Task: estimate the r2SCAN+rVV10 with HSE06 band edges result for P<sub>S</sub> in rhombohedral platinum disulfide (PtS<sub>2</sub>) (space group R-3m) (Δμ at the growth limit of lowest defect ΔH<sub>f</sub>).
Answer: formation energy with the Fermi level at midgap 1.45 eV

Task: estimate the r2SCAN+rVV10 with HSE06 band edges result for N<sub>S</sub> in orthorhombic Sr<sub>3</sub>TeS<sub>2</sub> (space group Immm) (Δμ at the growth limit of lowest defect ΔH<sub>f</sub>).
Answer: formation energy with the Fermi level at midgap 1.52 eV

Q: What does r2SCAN with HSE06 band edges give for V<sub>H</sub> in orthorhombic BaCl<sub>2</sub>·H<sub>2</sub>O (space group Pnma) (4c site (0.08, 0.25, 0.66), most favorable growth conditions for this defect)?
A: The formation energy with the Fermi level at midgap is 0.40 eV.

Task: estimate the r2SCAN with HSE06 band edges result for La on Hg's site in AgHg2AlS4 (space group I-42m) (in the growth that favours it most).
Answer: formation energy with the Fermi level at midgap 0.76 eV